Calculated properties

When the O_Sc + Sc_O antisite pair in cubic scandia (Ia3̄, #206) (charge: 0) is calculated with DFT-r2SCAN (remark: ends as another defect, in which an exchanged atom lies far from the site that it was given), the energy required to interchange two atoms on nearby lattice sites is 15.48 eV.
We ran DFT-r2SCAN on the Ba_Ge + Ge_Ba antisite pair in barium digermanate (BaGe₂O₅) (Cmce, #64) (charge: 0) (remark: ends as another defect, in which an exchanged atom lies far from the site that it was given) and found that its energy required to interchange two atoms on nearby lattice sites is 7.97 eV.
When Al and Ti on each other's sites in Ti2AlN (P63/mmc) (charge: 0) is calculated with DFT-r2SCAN, the energy required to interchange two atoms on nearby lattice sites is 2.58 eV.
We ran DFT-r2SCAN on the Co_La + La_Co antisite pair in CoLaC₂ (Cc, #9) (charge: 0) and found that its energy required to interchange two atoms on nearby lattice sites is 7.57 eV.
When the Ca_Si + Si_Ca antisite pair in Ca₃SiO (Imma, #74) (charge: 0) is calculated with DFT-r2SCAN, the energy required to interchange two atoms on nearby lattice sites is 7.49 eV.
When Co/Er site exchange in C2 Co1 Er1 (#38) (charge: 0) is calculated with DFT-r2SCAN, the energy required to interchange two atoms on nearby lattice sites is 6.93 eV.
When In and Pd on each other's sites in YPdIn (P-62m) (charge: 0) is calculated with DFT-r2SCAN, the energy required to interchange two atoms on nearby lattice sites is 1.18 eV.
When Y and Zn on each other's sites in Y6Zn23P (Fm-3m) (charge: 0) is calculated with DFT-r2SCAN, the energy required to interchange two atoms on nearby lattice sites is 2.80 eV.
We ran DFT-r2SCAN on the Al_Mg + Mg_Al antisite pair in AlMgON (Pca2₁, #29) (charge: 0) and found that its energy required to interchange two atoms on nearby lattice sites is 1.40 eV.
When As and V on each other's sites in V2CAs (P63/mmc) (charge: 0) is calculated with DFT-r2SCAN, the energy required to interchange two atoms on nearby lattice sites is 6.74 eV.
We ran DFT-r2SCAN on the Ge_Nb + Nb_Ge antisite pair in C40 niobium digermanide (charge: 0) and found that its energy required to interchange two atoms on nearby lattice sites is 4.05 eV.
When the Sc_Ta + Ta_Sc antisite pair in wolframite-type scandium tantalate (P2/c, #13) (charge: 0) is calculated with DFT-r2SCAN, the energy required to interchange two atoms on nearby lattice sites is 0.96 eV.